Computed values

* hafnium tungstate in C2/c, (001)-oriented surface: r2SCAN surface energy 0.28 J/m²
* Ta2NbPO10 in Cm: SCAN (remark: doubtful) hole mass (harmonic mean over directions) 1.708 m_e
* germanium(IV) oxide in I41/amd: the study of doping limits (r2SCAN, against HSE06's band edges) p-type doping limit above the valence-band top 1.44 eV, n-type doping limit below the conduction-band bottom -0.81 eV
* Ba2CuInO3S in P4/nmm, sheared by +4.5% between the [110] and [001] axes: vdW-DF (remark: doubtful: the cells may differ in a second way, such as a distortion that only some of them made, so their differences needn't come from the stated change) calculated smallest direct gap 0.179 eV
* Mg2CoZn2Cu in C2/m: r2SCAN energy of formation -0.09 eV per atom
* 6H-Ba4Ta2O9 in P63/m, Cd_{Ta}, 1 in every 4 substituted: r2SCAN calculated widest gap near the Fermi level 3.347 eV, calculated gap between filled and empty levels 0.000 eV
* Zr3CrSe6 in R-3: LDA density of states within about 0.2 eV of the Fermi level 0.485 states/eV per atom, spin polarisation near the Fermi level 3.26 %, largest spin moment on one atom 3.109 μB
* CsMn2V2O7Cl in Pma2: r2SCAN+U switching barrier upper bound 130 meV/atom, non-polar reference's energy above the crystal 20.5 meV/atom
* boron monoarsenide, interstitial Al (Al_{i}) diffusion, zinc-blende, triply positive: r2SCAN (remark: this method missed its lab check) migration barrier (in all three dimensions) 2.11 eV
* SiB2O5 in P212121: r2SCAN energy of formation -2.64 eV per atom
* manganese silicon nitride in Pna21: r2SCAN mean electron mass 3.40 electron masses
* Mg2Ir3Ge2 in R-3m, 193Ir Mössbauer spectrum: r2SCAN mean isomer shift against Ir metal -0.37 mm/s
* Fr3CeF6 in C2/m: r2SCAN+U electron density of states mass 0.37 m_e, effective density of conduction states at 300 K 5.6e+18 per cm³, distance to the next conduction band of its spin 0.69 eV, distance to the conduction bottom of the other spin 0.02 eV, hole density of states mass 27 m_e, effective density of valence states at 300 K 3.5e+21 per cm³
* BaSrBiF in P4/nmm: r2SCAN+D3(BJ) (remark: without LO-TO splitting) top optical phonon 206 cm⁻¹
* Ba3TaAs3O in Pnma: r2SCAN+rVV10 and r2SCAN strongest infrared line 677 cm-1, strongest infrared line's intensity 717 km/mol, total infrared intensity 2535 km/mol, highest polar longitudinal frequency 696 cm-1
* Ba5V2.5Co2.5O14 in C2/m, random substitutional alloy: HSE06 calculated band gap 1.68 eV